Computed values

Compound	Symmetry	Functional	Result
Na3As	P6_3/mmc	DFT (PBE)	volume of the unit cell (8 atoms) 203.2 Å³; volume per atom 25.40 Å³
Rh3PtZn4	P4/mmm	r2SCAN meta-GGA	unit-cell volume (Z = 1) 107.8 Å³; volume per atom 13.47 Å³
Ti4NiSi	P4/mcc	r2SCAN meta-GGA	cell volume V 183.0 Å³; number of formula units Z 2; volume per atom 15.25 Å³
ordered Ge2.5Si1.5C3	Cm	r2SCAN meta-GGA	volume of the unit cell 358.1 Å³; number of atoms in the cell 28; volume per atom 12.79 Å³